* La3Cu2Ga4 (#8): r2SCAN meta-GGA cell volume (Z = 4) 788.4 Å³
* ZrNbGaC (P3m1): MACE-MPA-0 (machine-learned potential) cell volume (Z = 4) 253.5 Å³
* HfAu (#129): DFT-LDA cell volume (4 atoms) 72.54 Å³, volume per atom 18.13 Å³
* B1 AlN: rSCAN cell volume (Z = 4) 65.85 Å³
* Pd2P (Cmc21): HSEsol cell volume 335.6 Å³, number of formula units Z 8, volume per atom 13.98 Å³
* Ca2Cu3Al9 (#15): r2SCAN meta-GGA cell volume (Z = 4) 943.0 Å³
* BaO3 (#41): PBE0 cell volume 271.5 Å³, number of formula units Z 4
* Tb3Fe5O12 (Ia-3d): RPBE cell volume 1992 Å³, number of formula units Z 8, volume per atom 12.45 Å³
* BaMgMnBi2 (#62): r2SCAN meta-GGA cell volume 643.6 Å³, number of atoms in the cell 20
* InGaAl3Sb5 (Imm2): DFT-LDA cell volume 585.3 Å³, number of formula units Z 2, volume per atom 29.26 Å³
* Fe2Co3Pt5 (#123): EAM (force field) cell volume 128.5 Å³, number of formula units Z 1, volume per atom 12.85 Å³
* LuCo2B6 (#71): r2SCAN meta-GGA cell volume (Z = 2) 154.4 Å³, volume per atom 8.580 Å³
* Rh4Al (#87): r2SCAN meta-GGA cell volume 136.9 Å³, number of formula units Z 2
* VSbO5 (C2/c): r2SCAN meta-GGA cell volume (Z = 4) 403.2 Å³
* zinc-blende ZnS (#216): PET-OMAD-S (machine-learned potential) cell volume 153.8 Å³, number of atoms in the cell 8
* ZrSi2O6 (#162): r2SCAN meta-GGA cell volume (Z = 1) 84.42 Å³, volume per atom 9.380 Å³